Simulation summary

1. ScAl3N4 (Pm, No. 6): PBEsol cell volume V 91.09 Å³, number of formula units Z 1, volume per atom 11.39 Å³